Simulation summary

(H3O)Ge2H2Br (P3m1); r2SCAN+rVV10; mass density: 3.07 g/cm^3; crystal binding energy relative to isolated atoms: 3.05 eV/atom
ordered Cs0.5K0.5TaO3 (P4/mmm, #123); r2SCAN+rVV10; mass density: 7.94 g/cm^3; crystal binding energy relative to isolated atoms: 6.39 eV/atom
Cs2TeBr5Cl (I4mm, #107); DFT-PBEsol; mass density: 4.353 g/cm^3; average nearest-neighbor distance: 2.919 angstrom; a: 7.638 angstrom; cell length c: 10.83 angstrom; avg. NN distance (Cl): 2.548 angstrom; avg. NN distance (Br): 2.707 angstrom
Sn2CsSe5 (C2, #5); r2SCAN+rVV10; mass density: 4.83 g/cm^3; decomposition energy ΔEd (compound minus competing phases): 62 meV/atom; crystal binding energy relative to isolated atoms: 3.27 eV/atom
InCsTe2 (I4/mcm, #140); DFT-r2SCAN; mass density: 5.15 g/cm^3; decomposition energy ΔEd (compound minus competing phases): 14 meV/atom; crystal binding energy relative to isolated atoms: 2.83 eV/atom
P4O6S2 (C2/c, #15); r2SCAN+D4; mass density: 2.18 g/cm^3; decomposition energy ΔEd (compound minus competing phases): 94 meV/atom
IrBr3 (R-3, #148); r2SCAN+D4; mass density: 6.77 g/cm^3 [measured: IrBr3 (monoclinic, C2/m): density = 6.82 g/cm³ (298 K)]
ordered CuTe0.5Se0.5 (P4mm, #99); DFT-r2SCAN; mass density: 6.48 g/cm^3; crystal binding energy relative to isolated atoms: 3.27 eV/atom; density of states at the Fermi level: 0.635 per eV per atom